| compound | symmetry | case | theory | remark | result | measured |
|---|---|---|---|---|---|---|
| α-uranyl oxide | P-3m1 | - | the Bethe-Salpeter equation (on r2SCAN's bands) | - | binding energy of the lowest singlet exciton by the Bethe-Salpeter equation 0.283 eV; height of the first bright exciton above the lowest singlet 19 meV; total oscillator strength of the first bright exciton 3.46 per nm³; best-polarised oscillator strength of the first bright exciton 5.2 per nm³; height of the lowest singlet exciton above the lowest triplet 22.8 meV | - |
| BiSbTe<sub>3</sub> | Cm | freestanding sheet, thickness 1 layer | PBE+D3(BJ) | - | calculated smallest direct gap 1.108 eV | - |
| Cu3Au-type SnPt<sub>3</sub> | - | biaxially strained by -1% in the (001) plane | r²SCAN | - | resistivity times mean free path, ρλ (in the basal plane) 29.46 10⁻¹⁶ Ω m²; resistivity times mean free path, ρλ (along c) 38.00 10⁻¹⁶ Ω m²; energy relative to the unstrained cell 2.547 meV/atom; mean in-plane stress, positive in tension -2.600 GPa | - |
| Hf<sub>4</sub>Cs<sub>2</sub>O<sub>9</sub> | R-3m | - | GGA-PBE | - | volume 15.9 Å³/atom | - |
| BiSb<sub>3</sub>Te<sub>6</sub> | Cm | freestanding sheet, thickness 1 layer | PBE+D3(BJ) | - | cleavage energy 0.46 J/m2 | - |
| three-coordinated O vacancy next to the Si dopant in ZrO<sub>2</sub> (Δμ(O) = −4.5 eV) | - | - | VASP (PBEsol, Makov-Payne) | Fermi level 2 eV below the conduction edge | formation energy 0.330 eV | - |
| Si<sub>2</sub>HBr | P3m1 | - | optB86b-vdW | - | density 2.61 g/cm³; energy above competing phases 67 meV/atom | - |
| beta-gold monoselenide | - | initialized in form 1 of C2/m | PBE+D3(BJ) | - | calculated band gap 0.00 eV | band gap = 0.6 eV (α, bulk) |
| KNbO3 | Amm2 | - | HSE | - | calculated least direct gap 4.36 eV | - |
| rock-salt zirconium monoboride | - | - | GGA-PBE | - | density 5.75 g/cm³; energy above competing phases 372 meV/atom; cohesive energy 6.61 eV/atom; states at Fermi level 0.59 per eV per atom | density = 6.7 g/cm³ (NaCl type, from X-rays) |
| PbLa<sub>3</sub>O | Pm-3m | - | r2SCAN with the coupling to phonons | - | Sommerfeld coefficient γ in r2SCAN 18.40 mJ/(mol K²) | - |
| yttrium sesquitelluride | P-3m1 | - | GGA-PBE | - | density 4.90 g/cm³; energy above competing phases 66 meV/atom; cohesive energy 4.51 eV/atom | - |
| AuYbSi | Imm2 | - | r²SCAN | - | net magnetic moment 0.00 μB/atom | - |
| dilithium tetrachlorozincate | I-42m | - | r2SCAN, of the electrons alone, at long wavelengths | - | birefringence 0.011; refractive index 1.616 | - |
| Al<sub>12</sub>Sr<sub>8</sub>O<sub>21</sub>Te<sub>2</sub> | Pm | - | r2SCAN with independent particles and HSE06's gap | - | electronic permittivity by independent particles 3.28; Abbe number 15.5; spread of the onset of absorption between polarisations 0.62 eV; absorption coefficient at 589 nm 0.00 per μm | - |
| hafnium nitride chloride | R-3m | - | r2SCAN+D4 | - | net magnetic moment 0.00 μB/atom | - |